DFT results

Calculations on Cs2Al2O9P2 in P-1 with r2SCAN yield a calculated energy gap of 5.76 eV. Calculations on Li2SnI6 in P-31m with r²SCAN+rVV10 yield a shortest Sn–I bond length of 2.88 Å and a shortest Li–I bond length of 2.95 Å. With r2SCAN, we obtain for Au3CuLa2Ge4 in P-4m2 an average La Bader charge of 1.64 e, an average Cu Bader charge of -0.11 e, an average Au Bader charge of -1.00 e and an average Ge Bader charge of -0.04 e. Calculations on the N_{Si} defect in CaSrSi in Pnma with r²SCAN with HSE06 band edges yield a full width at half maximum of the emission band at 300 K for hole capture at charge 0 of 0.29 eV.